Simulation summary

Formula	Symmetry	Theory	Result
SnGeSi6	P-42m	PBE	unit-cell volume 180.0 Å³; number of atoms in the cell 8; volume per atom 22.50 Å³
CaP<sub>2</sub>	P2<sub>1</sub>/m, No. 11	LDA	unit cell volume (6 atoms) 114.5 Å³
germanium(IV) sulfide	Pna2<sub>1</sub>, No. 33	PET-MAD-S 1.6 (machine-learned potential)	cell volume V (12 atoms) 288.0 Å³; volume per atom 24.00 Å³
TaSi3C4	R3m	r²SCAN	unit cell volume (hexagonal axes, 24 atoms) 271.6 Å³
ZrVAs	I4/mmm, No. 139	r²SCAN	unit cell volume (Z = 4) 199.7 Å³
Si3GeAs4O2	P1	PBEsol	conventional cell volume 200.5 Å³; number of formula units Z 1
LiRu9	P-3m1	r²SCAN	unit cell volume (Z = 2) 274.2 Å³; volume per atom 13.71 Å³
GaAlNP	P3m1, No. 156	PET-OMat-S (machine-learned potential)	cell volume V (Z = 1) 63.70 Å³
defect chalcopyrite cadmium thiogallate	-	r²SCAN	volume of the unit cell (14 atoms) 319.8 Å³
AgAuCdSiS<sub>4</sub>	I-4, No. 82	HSE06	cell volume V 355.7 Å³; number of formula units Z 2
ordered In<sub>0.5</sub>Ga<sub>0.5</sub>Se	Cm, No. 8	PBE+D3(BJ)	volume of the conventional unit cell 590.1 Å³; number of atoms in the cell 24
SbScO<sub>3</sub>	R3m, No. 160	PBEsol	unit cell volume (hexagonal axes) 218.2 Å³; number of formula units Z 3
rubidium hydrogen sulfide	Cmcm, No. 63	PET-OMat-S (machine-learned potential)	volume of the unit cell (12 atoms) 327.4 Å³
Cs<sub>3</sub>KAg<sub>4</sub>Ti<sub>2</sub>Te<sub>8</sub>	Amm2, No. 38	PBEsol	unit-cell volume 1211 Å³; number of formula units Z 2
AlBAs<sub>2</sub>	P-4m2, No. 115	MACE-MPA-0 (machine-learned potential)	unit cell volume 74.21 Å³; number of formula units Z 1
Ti<sub>2</sub>MoNi	Fm-3m, No. 225	PBEsol	cell volume V (Z = 4) 224.6 Å³
Zr3S2Te2Se2	P1	rev-vdW-DF2	unit-cell volume 238.1 Å³; number of atoms in the cell 9
TaPt6Zn	P4/mmm	r²SCAN	unit-cell volume (8 atoms) 121.5 Å³; volume per atom 15.19 Å³
orthorhombic MgSiN2	Pna21	PBEsol	volume of the unit cell 170.5 Å³; number of formula units Z 4
CuNiO<sub>2</sub>	C2/m, No. 12	r2SCAN+U	cell volume V 76.80 Å³; number of atoms in the cell 8
EuAuIn2	Cmcm	r²SCAN	volume of the conventional unit cell (16 atoms) 391.8 Å³
ZnWSiN<sub>4</sub>	Cmcm, No. 63	r²SCAN	cell volume 292.6 Å³; number of formula units Z 4
BaCaPF	P4/nmm, No. 129	PBEsol	unit cell volume 199.0 Å³; number of atoms in the cell 8; volume per atom 24.87 Å³
GePtS<sub>3</sub>Se	Pm, No. 6	rev-vdW-DF2	unit cell volume (6 atoms) 119.8 Å³; volume per atom 19.96 Å³